Simulation summary

quartz (silicon(IV) oxide) in P3221, As_{Si}-V_{Si}
functional: HSE06
remark: As_Si–v_Si(-5) can rearrange into a lower defect; the host may rearrange around As_Si–v_Si(-5); As_Si–v_Si(-5) may not be converged; shallow levels aren't counted
lowest stable charge: -5 e

ZnSc2Se4 in Fd-3m, positive charge carriers (holes)
functional: r2SCAN + spin-orbit coupling
remark: The undoped crystal's own electrons and holes change the coefficient by 10 μV/K or more up to 10¹⁸ per cm³ at 600 K and up to 10¹⁹ at 900 K, and the second set's often at heavier doping and lower temperature too. Those values, of which some even have their sign reversed, hang on the gap, and on giving electrons and holes the same relaxation time. r2SCAN usually makes a gap too narrow. HSE06 gives these bands a gap of 0.85 eV
Seebeck coefficient at 300 K (doping 1e+18 per cm³): 472 μV/K
Seebeck coefficient at 300 K (doping 1e+19 per cm³): 277 μV/K
Seebeck coefficient at 300 K (doping 1e+20 per cm³): 110 μV/K
Seebeck coefficient at 300 K (doping 1e+21 per cm³): 32 μV/K

ScZr2NiCu2Ga3 in Amm2
functional: r²SCAN
quadrupole coupling size (Zr): 24.9 MHz
highest NQR line (Zr): 7.26 MHz
field gradient Vzz (Ni): -1.93 ×10²¹ V/m²
field gradient's asymmetry (Ni): 0.45
quadrupole coupling size (Ni): 7.57 MHz
highest NQR line (Ni): 3.91 MHz

Ca2CuP2 in C2/m
functional: HSE06
calculated least direct gap: 0.46 eV
calculated band gap with spin-orbit coupling: 0.12 eV
calculated least direct gap with spin-orbit coupling: 0.47 eV